First-principles data

Bi1 K3 Te6 Tm2 (C2/m) was studied in r2SCAN+rVV10 shifted to the HSE06 gap, where its refractive index n for 589 nm light polarised normal to (001) equals 2.79, its index of refraction along b at a wavelength of 589 nm equals 3.17 and its a-axis refractive index at 589 nm equals 3.17.
Within r2SCAN, ordered Mg₀.₅Zn₀.₅Al (Pnma) is found to have an average QTAIM charge of Mg of 1.55 e, an average QTAIM charge of Zn of -2.20 e and an average QTAIM charge of Al of 0.33 e.
Within HSE06, a Fe dopant on an Ir site (site 1 of 3) in Ge3 Ir4 La2 Rh1 (C222) (1 of 12 replaced) (remark: doubtful: it includes the strain energy of another functional's geometry) is found to have an energy of substitution of 2.71 eV.
As1 Cd1 P1 Si1 (I2₁2₁2₁) (T/K = 600) was studied in r2SCAN, where its percentage ratio of third-order to harmonic forces under classical thermal sampling equals 24, its 4ph percentage of the scattering rate of heat-carrying modes equals 19 and its percentage of κ_lat carried by phonon coherences equals 3.
Be3 Se4 Zn1 (P4̄3m) was studied in r2SCAN, where its selenium electric field gradient (EFG) asymmetry parameter equals 0.00.
A (0001)-oriented surface of C2 F6 O6 Se2 Zn1 (R3̄) was studied in r2SCAN+rVV10, where its surface electron affinity at the semilocal level equals 2.81 eV and its VBM depth below vacuum (semi-local functional) equals 7.12 eV.
Fe1 P1 Sc1 (Pnma) was studied in r2SCAN, where its mean Fe spin moment together with the spin it induces in its surroundings equals 2.01 μB.
Within r2SCAN with HSE06 band edges, interstitial In in Ca1 F8 In2 (C2/m) (in the growth limit that most favours this defect) (remark: further charges may be stable) is found to have a formation energy (charge +3, Fermi level at VBM) of -13.34 eV, a formation energy (charge +2, Fermi level at VBM) of -8.75 eV and a formation energy (charge +1, Fermi level at VBM) of -4.33 eV.
Ba2 O1 Se1 (P4/nmm) was studied in r2SCAN+rVV10, where its electron band mass equals 0.47 m_e.
Within DD-RSH-CAM, a Bi antisite on the In site in orthorhombic perovskite BiInO₃ (Pna2₁) (remark: further charges may be stable) is found to have a (2+/0) charge transition level above the VBM of 1.71 eV and a (2+/0) charge transition level below the CBM of 3.09 eV.
Within r2SCAN, C2 Fe1 Tb1 (Amm2) is found to have a highest spin magnetic moment μ_spin in any atom-centred sphere with 4f moments left out of 1.81 μB.
Within r2SCAN, As4 Cu2 Sr3 (C2/m) is found to have a Sr 4d PDOS at EF (states/eV/Sr atom) of 0.016, a Cu 3d PDOS at EF (states/eV/Cu atom) of 0.014, an As 4s PDOS at EF (states/eV/As atom) of 0.004 and an As 4p PDOS at EF (states/eV/As atom) of 0.058.
Within optB88-vdW, Lu2 Sb1 Te1 (C2/m) is found to have a DOS near EF (about ±0.4 eV) of 0.395 states/eV per atom.
Al1 Co2 Si1 (P4/mmm) was studied in r2SCAN, where its real part of the dielectric function at 633 nm equals 7.4 and its ε″(633 nm) equals 9.1.
Within r2SCAN, LaRhAgGa2 (P4/nmm) (remark: metallic, and in good metals electrons carry most of the heat) is found to have a K/μ of 2.93, a longitudinal speed of sound of 4.14 km/s, a transverse sound velocity of 2.01 km/s, a mean sound velocity vm of 2.26 km/s, a TD of 247 K and a minimum lattice thermal conductivity κ_min of 0.62 W/(m·K).
M′-type SmTaO₄ was studied in HSE06 (remark: 4f levels left out), where its computed direct band gap equals 6.03 eV and its computed Eg^SOC equals 5.58 eV. Experimentally, SmTaO4 (C2/c) has an optical gap of 3.68 eV (diffuse reflectance).